r²SCAN predicts that CaAu2Zn6 (P4/mmm) has a conventional cell volume (Z = 1) of 155.5 Å³.
HSE predicts that MgCd2Ir2Ag (I4mm) has a conventional cell volume of 402.5 Å³, a number of formula units Z of 4 and a volume per atom of 16.77 Å³.
SCAN+rVV10 predicts that Ga2 P1 Sb1 (No. 8) has a conventional cell volume of 382.9 Å³ and a number of formula units Z of 4.
r²SCAN gives Fe2 Ni5 Rh1 (No. 55) a conventional cell volume of 181.9 Å³ and a number of formula units Z of 2.
SevenNet-l3i5 (machine-learned potential) gives 4H-SiC (No. 186) a conventional cell volume (8 atoms) of 83.94 Å³ and a volume per atom of 10.49 Å³.
r2SCAN+SOC predicts that BaSrPt2Ga2 (P-3m1) has a conventional cell volume of 152.2 Å³, a number of atoms in the cell of 6 and a volume per atom of 25.37 Å³.
HSE predicts that KAuS (Cmcm) has a conventional cell volume of 348.5 Å³ and a number of atoms in the cell of 12.
MACE-MPA-0 (machine-learned potential) gives Cr1 N3 Ru1 W1 (No. 156) a conventional cell volume (6 atoms) of 58.79 Å³.
GGA-PBE gives chalcopyrite MgGeP2 a conventional cell volume of 360.6 Å³ and a number of atoms in the cell of 16.
HSE gives Sr3GeO4(O2) (P-42m) a conventional cell volume of 161.5 Å³ and a number of atoms in the cell of 10.
r2SCAN+U gives Fe1 Na1 O2 (No. 122) a conventional cell volume (Z = 4) of 215.0 Å³.
r2SCAN+rVV10 predicts that Mg1 Ru3 Sb3 (No. 81) has a conventional cell volume (28 atoms) of 534.0 Å³.
PET-OMat-S (machine-learned potential) predicts that simple cubic As has a conventional cell volume of 20.38 Å³ and a number of atoms in the cell of 1.
HSE gives Cu2GeO3 (Cc) a conventional cell volume of 309.4 Å³ and a number of formula units Z of 4.
PBE0 predicts that Ba1 F8 Lu2 (No. 5) has a conventional cell volume (Z = 2) of 381.5 Å³.
GGA-PBEsol predicts that Al2 N5 Sc3 (No. 71) has a conventional cell volume of 201.9 Å³ and a number of atoms in the cell of 20.
r²SCAN gives Au5 Ba1 (No. 191) a conventional cell volume (6 atoms) of 135.6 Å³.
r²SCAN gives S1 Se1 Sn3 Te3 Zn2 (No. 8) a conventional cell volume (20 atoms) of 623.7 Å³.
PBE+U predicts that LiGd4CuO7 (C2/m) has a conventional cell volume of 360.9 Å³ and a number of formula units Z of 2.
GGA-PBEsol gives Co1 Fe3 Hf4 (No. 47) a conventional cell volume (Z = 1) of 118.8 Å³ and a volume per atom of 14.85 Å³.
r²SCAN predicts that Ga2 In1 Sr5 (No. 140) has a conventional cell volume of 1177 Å³ and a number of atoms in the cell of 32.
r²SCAN predicts that Zr4Zn2In5 (P2/m) has a conventional cell volume of 229.4 Å³ and a number of formula units Z of 1.
GGA-PBEsol predicts that Li2TaNbO6 (R-3) has a conventional cell volume (hexagonal axes) of 316.6 Å³ and a number of atoms in the cell of 30.
GGA-PBEsol predicts that Ge1 Mo1 V2 (No. 40) has a conventional cell volume (Z = 4) of 217.6 Å³.